{"formula": "CaMg3(CO3)4", "sg": "R32", "xc": "r2SCAN", "Δa/a (%) per 1% ΔV/V": 0.21, "percentage lattice strain Δc/c at 1% volume dilatation": 0.57}
{"formula": "LaO6PtSb", "sg": "P312, #149", "xc": "r2SCAN", "Δa/a (%) per 1% ΔV/V": 0.21, "percentage lattice strain Δc/c at 1% volume dilatation": 0.58}
{"formula": "Ba4In6O13", "sg": "Iba2", "xc": "r2SCAN", "Δa/a (%) per 1% ΔV/V": 0.33, "per cent change in b-axis length for a unit-cell volume change of 1 per cent": 0.33, "percentage lattice strain Δc/c at 1% volume dilatation": 0.33}
{"formula": "Ca2NiO6Te", "sg": "P2_1/c, #14", "xc": "r²SCAN+U", "Δa/a (%) per 1% ΔV/V": 0.33, "per cent change in b-axis length for a unit-cell volume change of 1 per cent": 0.32, "percentage lattice strain Δc/c at 1% volume dilatation": 0.36}
{"formula": "NbO10V3", "sg": "P-4m2, #115", "xc": "r²SCAN+rVV10", "Δa/a (%) per 1% ΔV/V": 0.03, "percentage lattice strain Δc/c at 1% volume dilatation": 0.94}
{"formula": "iron dinitride (FeN2)", "sg": "Pnnm, #58", "xc": "r2SCAN", "Δa/a (%) per 1% ΔV/V": 0.25, "per cent change in b-axis length for a unit-cell volume change of 1 per cent": 0.28, "percentage lattice strain Δc/c at 1% volume dilatation": 0.47}
{"formula": "β-zinc oxalate", "xc": "r2SCAN", "Δa/a (%) per 1% ΔV/V": 0.00, "per cent change in b-axis length for a unit-cell volume change of 1 per cent": 0.69, "percentage lattice strain Δc/c at 1% volume dilatation": 0.28}
{"formula": "ordered Mg0.75Hg0.25", "sg": "P6_3/mmc, #194", "xc": "r2SCAN", "Δa/a (%) per 1% ΔV/V": 0.34, "percentage lattice strain Δc/c at 1% volume dilatation": 0.31}
{"formula": "Au4V", "sg": "I4/m, #87", "xc": "r2SCAN", "Δa/a (%) per 1% ΔV/V": 0.39, "percentage lattice strain Δc/c at 1% volume dilatation": 0.22}
{"formula": "IrNbSi", "sg": "Pnma, #62", "xc": "r2SCAN", "Δa/a (%) per 1% ΔV/V": 0.36, "per cent change in b-axis length for a unit-cell volume change of 1 per cent": 0.36, "percentage lattice strain Δc/c at 1% volume dilatation": 0.29}
{"formula": "Li2VF6", "sg": "P42/mnm", "xc": "r²SCAN+U", "Δa/a (%) per 1% ΔV/V": 0.32, "percentage lattice strain Δc/c at 1% volume dilatation": 0.35}
{"formula": "ordered MgTe0.75Se0.25", "sg": "P-4m2, #115", "xc": "r²SCAN+rVV10", "Δa/a (%) per 1% ΔV/V": 0.31, "percentage lattice strain Δc/c at 1% volume dilatation": 0.38}
{"formula": "Ag2HfO6Te", "sg": "R3, #146", "xc": "r2SCAN", "Δa/a (%) per 1% ΔV/V": 0.11, "percentage lattice strain Δc/c at 1% volume dilatation": 0.77}
{"formula": "CuLaO2", "sg": "P6_3/mmc, #194", "xc": "r2SCAN", "Δa/a (%) per 1% ΔV/V": 0.39, "percentage lattice strain Δc/c at 1% volume dilatation": 0.23}
{"formula": "C3Ga2Hf5", "sg": "R-3m, #166", "xc": "r2SCAN", "Δa/a (%) per 1% ΔV/V": 0.30, "percentage lattice strain Δc/c at 1% volume dilatation": 0.39}
{"formula": "PVZr", "sg": "Pnma, #62", "xc": "r2SCAN", "Δa/a (%) per 1% ΔV/V": 0.30, "per cent change in b-axis length for a unit-cell volume change of 1 per cent": 0.35, "percentage lattice strain Δc/c at 1% volume dilatation": 0.35}
{"formula": "Hf3N4Y", "sg": "P6_3/mmc, #194", "xc": "r2SCAN", "Δa/a (%) per 1% ΔV/V": 0.33, "percentage lattice strain Δc/c at 1% volume dilatation": 0.33}
{"formula": "O8Te3Zn2", "sg": "C2/c, #15", "xc": "r2SCAN", "Δa/a (%) per 1% ΔV/V": 0.38, "per cent change in b-axis length for a unit-cell volume change of 1 per cent": 0.21, "percentage lattice strain Δc/c at 1% volume dilatation": 0.44}